crystal & symmetry & method & result \\
\hline
Sr3In2As4 & C2/c & r²SCAN+rVV10 & principal EFG component V_zz at the In site 2.75 ×10²¹ V/m²; In-site field-gradient asymmetry parameter 0.77; abs(C_Q) for In 51.4 MHz; highest NQR transition frequency for In 8.14 MHz \\
tetragonal MgTiPd₄Zn₂ & P4/mmm, #123 & r2SCAN & principal EFG component V_zz at the Mg site 0.23 ×10²¹ V/m²; Mg-site field-gradient asymmetry parameter 0.00; abs(C_Q) for Mg 1.09 MHz; highest NQR transition frequency for Mg 0.327 MHz; principal EFG component V_zz at the Ti site 1.16 ×10²¹ V/m²; Ti-site field-gradient asymmetry parameter 0.00 \\
rhombohedral silver indium disulfide (AgInS₂) & R-3m, #166 & r2SCAN & principal EFG component V_zz at the S site 2.70 ×10²¹ V/m²; S-site field-gradient asymmetry parameter 0.00; abs(C_Q) for S 4.53 MHz; highest NQR transition frequency for S 2.26 MHz \\
BaPd2Ga3 & Cmcm & r2SCAN & principal EFG component V_zz at the Ba site -10.8 ×10²¹ V/m²; Ba-site field-gradient asymmetry parameter 0.44; abs(C_Q) for Ba 61.5 MHz; highest NQR transition frequency for Ba 31.7 MHz; principal EFG component V_zz at the Pd site -4.19 ×10²¹ V/m²; Pd-site field-gradient asymmetry parameter 0.60 \\
orthorhombic LiCa₄Ag₃ & Pmm2, #25 & r2SCAN & principal EFG component V_zz at the Li site 0.07 ×10²¹ V/m²; Li-site field-gradient asymmetry parameter 0.95; abs(C_Q) for Li 0.067 MHz; highest NQR transition frequency for Li 0.038 MHz \\
cubic La₁₂Si₆Bi & Im-3, #204 & r2SCAN & principal EFG component V_zz at the Bi site 0.00 ×10²¹ V/m² \\
orthorhombic Fr₂ZnTiS₄ & Fddd, #70 & r²SCAN+rVV10 & principal EFG component V_zz at the Fr site 8.24 ×10²¹ V/m²; Fr-site field-gradient asymmetry parameter 0.52; principal EFG component V_zz at the Zn site -2.61 ×10²¹ V/m²; Zn-site field-gradient asymmetry parameter 0.02; abs(C_Q) for Zn 7.69 MHz; highest NQR transition frequency for Zn 2.31 MHz \\
NaTlZrBr6 & P-31c & r²SCAN+rVV10 & principal EFG component V_zz at the Na site 0.137 ×10²¹ V/m²; Na-site field-gradient asymmetry parameter 0.00; abs(C_Q) for Na 0.344 MHz; highest NQR transition frequency for Na 0.172 MHz; principal EFG component V_zz at the Tl site 0.80 ×10²¹ V/m²; Tl-site field-gradient asymmetry parameter 0.00 \\